{"compound": "Cs2S", "space_group": "Fm-3m", "method": "AM05", "unit cell volume (12 atoms) [Å³]": 540.2, "volume per atom [Å³]": 45.02}
{"compound": "VTaC2", "space_group": "I41/amd, #141", "method": "PBEsol", "cell volume [Å³]": 159.9, "number of atoms in the cell": 16}
{"compound": "cuprous fluoride (CuF)", "space_group": "I4/mmm, #139", "method": "rev-vdW-DF2", "conventional cell volume [Å³]": 95.38, "number of formula units Z": 4, "volume per atom [Å³]": 11.92}
{"compound": "La2YSb3O8I2", "space_group": "I4mm", "method": "PBEsol", "unit cell volume (32 atoms) [Å³]": 576.3}